{"formula": "HfSn3O8", "sg": "Pmmm", "xc": "r2SCAN meta-GGA", "atomic volume [Å^3/atom]": 12.2}
{"formula": "Rb2Te5", "sg": "C2/m", "xc": "DFT (PBEsol)", "atomic volume [Å^3/atom]": 37.8}
{"formula": "CsCaBiBr6", "sg": "P-31c", "xc": "HSE06 hybrid DFT", "atomic volume [Å^3/atom]": 44.0}
{"formula": "Mg2Ta2O7", "sg": "C2/m", "xc": "GAM", "atomic volume [Å^3/atom]": 13.9}
{"formula": "Ti10Hg7N6", "sg": "R3m", "xc": "r2SCAN meta-GGA", "atomic volume [Å^3/atom]": 14.6}
{"formula": "BaPdAuGa2", "sg": "P4/nmm", "xc": "r2SCAN meta-GGA", "atomic volume [Å^3/atom]": 22.0}
{"formula": "V2ZnC MAX phase", "xc": "r2SCAN meta-GGA", "atomic volume [Å^3/atom]": 11.8}
{"formula": "AgSn2", "sg": "C2/m", "xc": "r2SCAN meta-GGA", "atomic volume [Å^3/atom]": 23.7}
{"formula": "K2CdZnF6", "sg": "Fm-3m", "xc": "MS2", "atomic volume [Å^3/atom]": 15.1}
{"formula": "Rh2Si", "sg": "Pnma", "xc": "DFT (PBEsol)", "atomic volume [Å^3/atom]": 12.9}
{"formula": "Ag5CdCl12", "sg": "P-1", "xc": "r²SCAN+rVV10", "atomic volume [Å^3/atom]": 24.1}
{"formula": "V4Rh3Ir", "sg": "Pmc21", "xc": "r2SCAN meta-GGA", "atomic volume [Å^3/atom]": 13.5}
{"formula": "HfTiO4", "sg": "Pm", "xc": "HSE06 hybrid DFT", "atomic volume [Å^3/atom]": 10.2}
{"formula": "Tl2PuTeSe4", "sg": "P2/m", "xc": "r²SCAN+rVV10", "atomic volume [Å^3/atom]": 31.0}
{"formula": "C4H8N10S8", "sg": "P-1", "xc": "HSE06+D3(BJ)", "atomic volume [Å^3/atom]": 13.5}
{"formula": "Sr2CuNpS5", "sg": "Cmc21", "xc": "r2SCAN meta-GGA", "atomic volume [Å^3/atom]": 23.5}